tetragonal CuAl5Te8 (copper aluminum telluride) [P-42m] | r2SCAN+rVV10 | bandgap pressure coefficient αP: -42.3 meV/GPa | calculated V(dE_g/dV): 1.63 eV | modulus of hydrostatic compression: 38.6 GPa
monoclinic RhPSe [P21/c] | r2SCAN | bandgap pressure coefficient αP: 8.4 meV/GPa | calculated V(dE_g/dV): -1.22 eV | calculated direct band gap deformation potential ∂Eg,dir/∂ln V: -1.33 eV | modulus of hydrostatic compression: 146 GPa
orthorhombic PrBS3 [Pna21] | r2SCAN (remark: 4f levels left out) | bandgap pressure coefficient αP: 4.1 meV/GPa | calculated V(dE_g/dV): -0.24 eV | calculated direct band gap deformation potential ∂Eg,dir/∂ln V: 0.85 eV | modulus of hydrostatic compression: 58.7 GPa
tetragonal Mg6ZnMnO8 (magnesium zinc manganese oxide) [P4/mmm] | r2SCAN+U | bandgap pressure coefficient αP: 21.0 meV/GPa | calculated V(dE_g/dV): -3.51 eV | logarithmic derivative of the magnetic moment with respect to volume: 0.09 | modulus of hydrostatic compression: 167 GPa